DFT results

| compound | symmetry | functional | volume of the conventional unit cell (4 atoms) [Å³] |
|---|---|---|---|
| yttrium oxide (YO) | No. 194 | PET-OMat-S (machine-learned potential) | 57.06 |